Crystal; Symmetry; Case; Theory; Result
zinc hexafluorostannate; R-3; -3% biaxial strain in the (0001) plane; GGA-PBEsol; "strain energy 1.987 meV/atom; direction-averaged in-plane stress σip (positive for tension) -0.836 GPa"
Ca3SiO; Imma; +1% biaxial strain in the (001) plane; GGA-PBEsol; "strain energy 1.778 meV/atom; direction-averaged in-plane stress σip (positive for tension) 1.394 GPa"
V2MoO8; Cmm2; -0.75% uniaxial strain along [100]; PET-MAD-S 1.6 (machine-learned potential); "strain energy 0.409 meV/atom; applied uniaxial stress (σ > 0 for tension) -1.290 GPa"
Ca2PF; Pmmn; +3% biaxial strain in the (001) plane; PBEsol+D3; "strain energy 11.72 meV/atom; direction-averaged in-plane stress σip (positive for tension) 2.854 GPa"